Simulation summary

r2SCAN+rVV10 run on amorphous Sb33Ge30S37 (remark: a learned potential made the glass) finished: S_vib(300 K) = 4.51 k_B per atom, E_ZPE = 30.9 meV per atom
r2SCAN+rVV10 run on GeSbSe glass (atomic ratio Ge:Sb:Se = 36:26:38) (remark: a learned potential made the glass) finished: S_vib(300 K) = 5.02 k_B per atom, E_ZPE = 24.8 meV per atom
r2SCAN+rVV10 run on amorphous Si50Ti25Zr25 oxide (remark: a learned potential made the glass) finished: S_vib(300 K) = 1.94 k_B per atom, E_ZPE = 88.1 meV per atom
r2SCAN run on glassy CoFeHf (atomic ratio Co:Fe:Hf = 54:31:15) (remark: a learned potential made the glass; some cells are partly ordered) finished: S_vib(300 K) = 3.80 k_B per atom, E_ZPE = 34.1 meV per atom
r2SCAN+rVV10 run on SiBN:H glass (11 at.% Si, 39 at.% B, 27 at.% N and 23 at.% H, density 2.801 g/cm³) (remark: a learned potential made the glass; the glass is under strong stress) finished: S_vib(300 K) = 0.726 k_B per atom, E_ZPE = 168 meV per atom
r2SCAN+rVV10 run on GeTeS glass (atomic ratio Ge:Te:S = 42:20:38) (remark: a learned potential made the glass) finished: S_vib(300 K) = 4.44 k_B per atom, E_ZPE = 32.6 meV per atom
r2SCAN+rVV10 run on amorphous Ti57Si29Ta14 oxide (remark: a learned potential made the glass) finished: S_vib(300 K) = 2.04 k_B per atom, E_ZPE = 83.0 meV per atom
r2SCAN+rVV10 run on La–Si–Zr–O glass (14.7 at.% La, 14.3 at.% Si, 6.8 at.% Zr and 64.2 at.% O) (remark: a learned potential made the glass) finished: S_vib(300 K) = 2.37 k_B per atom, E_ZPE = 76.4 meV per atom
r2SCAN+rVV10 run on Ta–Nb–Si–O glass (18.5 at.% Ta, 7.8 at.% Nb, 2.6 at.% Si and 71.1 at.% O) (remark: a learned potential made the glass) finished: S_vib(300 K) = 2.35 k_B per atom, E_ZPE = 74.5 meV per atom
r2SCAN+rVV10 run on amorphous Si38Ge31Se31 (remark: a learned potential made the glass) finished: S_vib(300 K) = 3.73 k_B per atom, E_ZPE = 40.8 meV per atom
r2SCAN+rVV10 run on amorphous Nb48Hf30Ta14Ti8 oxide (remark: a learned potential made the glass) finished: S_vib(300 K) = 2.38 k_B per atom, E_ZPE = 71.0 meV per atom
r2SCAN+rVV10 run on Pb–Ta–O glass (18.2 at.% Pb, 18.2 at.% Ta and 63.6 at.% O) (remark: a learned potential made the glass) finished: S_vib(300 K) = 3.25 k_B per atom, E_ZPE = 58.8 meV per atom